First-principles data

Within r²SCAN, monoclinic YRuSi₂ in P2₁/m is found to have an ε″ (interband, 0.5 eV) of 38, an ε″ (interband, 0.75 eV) of 27, an ε″ (interband, 1 eV) of 16, an ε″ (interband, 1.25 eV) of 16, an ε″ (interband, 1.5 eV) of 15 and an ε″ (interband, 2 eV) of 12.

tetragonal V₃CoNi₂ in P4/mmm was studied in r²SCAN, where its ε″ (interband, 3 eV) equals 23 and its ε″ (interband, 5 eV) equals 9.7.

Ti5WGa4 in P4/mmm was studied in r²SCAN, where its ε″ (interband, 3 eV) equals 17 and its ε″ (interband, 5 eV) equals 12.

Ca2CuP2 in C2/m was studied in r²SCAN, where its ε″ (interband, 3 eV) equals 11 and its ε″ (interband, 5 eV) equals 7.2.

Pd3Zn3Si in R-3m was studied in r²SCAN, where its ε″ (interband, 0.5 eV) equals 94, its ε″ (interband, 0.75 eV) equals 66, its ε″ (interband, 1 eV) equals 33, its ε″ (interband, 1.25 eV) equals 19, its ε″ (interband, 1.5 eV) equals 13 and its ε″ (interband, 2 eV) equals 8.7.

Within r²SCAN, orthorhombic CaAu₂Si in Cmcm is found to have an ε″ (interband, 0.5 eV) of 86, an ε″ (interband, 0.75 eV) of 40, an ε″ (interband, 1 eV) of 21, an ε″ (interband, 1.25 eV) of 12, an ε″ (interband, 1.5 eV) of 11 and an ε″ (interband, 2 eV) of 9.0.

Within r²SCAN, monoclinic Sc₆Si₂BiSe₃ in C2/m is found to have an ε″ (interband, 3 eV) of 10 and an ε″ (interband, 5 eV) of 8.5.

Within r²SCAN, hexagonal Zr₄GeC₂Sb in P-6m2 is found to have an ε″ (interband, 0.5 eV) of 58, an ε″ (interband, 0.75 eV) of 38, an ε″ (interband, 1 eV) of 30, an ε″ (interband, 1.25 eV) of 24, an ε″ (interband, 1.5 eV) of 21 and an ε″ (interband, 2 eV) of 15.

monoclinic Ir₃Te₂Se₄ in C2/m was studied in r²SCAN, where its ε″ (interband, 3 eV) equals 19 and its ε″ (interband, 5 eV) equals 8.9.

monoclinic PdAu₂Zn₆ in C2/m was studied in r²SCAN, where its ε″ (interband, 3 eV) equals 10 and its ε″ (interband, 5 eV) equals 5.1.

Within r²SCAN, tetragonal CaCuAuP in P4/nmm is found to have an ε″ (interband, 0.5 eV) of 27, an ε″ (interband, 0.75 eV) of 24, an ε″ (interband, 1 eV) of 15, an ε″ (interband, 1.25 eV) of 9.1, an ε″ (interband, 1.5 eV) of 12 and an ε″ (interband, 2 eV) of 8.6.

hexagonal Sc₈Te in P-62m was studied in r²SCAN, where its ε″ (interband, 3 eV) equals 8.5 and its ε″ (interband, 5 eV) equals 5.4.

hexagonal Zr₃Co₂AuAl₃ in P-62m was studied in r²SCAN, where its ε″ (interband, 3 eV) equals 15 and its ε″ (interband, 5 eV) equals 9.3.

tetragonal InGa₂Te₄ in P-42m was studied in r²SCAN+rVV10, where its ε″ (interband, 0.5 eV) equals 3.2, its ε″ (interband, 0.75 eV) equals 7.5, its ε″ (interband, 1 eV) equals 1.3, its ε″ (interband, 1.25 eV) equals 4.2, its ε″ (interband, 1.5 eV) equals 2.1 and its ε″ (interband, 2 eV) equals 2.4.

Within r²SCAN, trigonal Mo₃ReBe₈ in P3m1 is found to have an ε″ (interband, 0.5 eV) of 69, an ε″ (interband, 0.75 eV) of 36, an ε″ (interband, 1 eV) of 33, an ε″ (interband, 1.25 eV) of 42, an ε″ (interband, 1.5 eV) of 30 and an ε″ (interband, 2 eV) of 32.

Within r²SCAN, orthorhombic Y₆AgGa₅ in Cmmm is found to have an ε″ (interband, 3 eV) of 14 and an ε″ (interband, 5 eV) of 5.6.

orthorhombic MgAg₂ in Cmcm was studied in r²SCAN, where its ε″ (interband, 3 eV) equals 5.7 and its ε″ (interband, 5 eV) equals 3.1.

Within r²SCAN, SrAg3Al2 in Cmcm is found to have an ε″ (interband, 0.5 eV) of 59, an ε″ (interband, 0.75 eV) of 39, an ε″ (interband, 1 eV) of 27, an ε″ (interband, 1.25 eV) of 28, an ε″ (interband, 1.5 eV) of 24 and an ε″ (interband, 2 eV) of 18.

orthorhombic La₂Mg₄CuAg in Amm2 was studied in r²SCAN, where its ε″ (interband, 3 eV) equals 5.5 and its ε″ (interband, 5 eV) equals 4.8.

monoclinic BaPdIn in C2/m was studied in r²SCAN, where its ε″ (interband, 0.5 eV) equals 40, its ε″ (interband, 0.75 eV) equals 35, its ε″ (interband, 1 eV) equals 32, its ε″ (interband, 1.25 eV) equals 26, its ε″ (interband, 1.5 eV) equals 20 and its ε″ (interband, 2 eV) equals 11.

Within r²SCAN, tetragonal NbIr₃Ga₂ in P4/mmm is found to have an ε″ (interband, 0.5 eV) of 18, an ε″ (interband, 0.75 eV) of 13, an ε″ (interband, 1 eV) of 9.1, an ε″ (interband, 1.25 eV) of 9.1, an ε″ (interband, 1.5 eV) of 16 and an ε″ (interband, 2 eV) of 24.

Within r²SCAN, tetragonal Zr₃RhZn₂ in P4/mmm is found to have an ε″ (interband, 3 eV) of 10 and an ε″ (interband, 5 eV) of 9.4.

Within r²SCAN, monoclinic RuZn₁₃ in C2/m is found to have an ε″ (interband, 0.5 eV) of 68, an ε″ (interband, 0.75 eV) of 43, an ε″ (interband, 1 eV) of 38, an ε″ (interband, 1.25 eV) of 34, an ε″ (interband, 1.5 eV) of 32 and an ε″ (interband, 2 eV) of 30.

Within r²SCAN, hexagonal MgNi₃Si₂ in P6₃/mmc is found to have an ε″ (interband, 0.5 eV) of 32, an ε″ (interband, 0.75 eV) of 28, an ε″ (interband, 1 eV) of 21, an ε″ (interband, 1.25 eV) of 19, an ε″ (interband, 1.5 eV) of 23 and an ε″ (interband, 2 eV) of 13.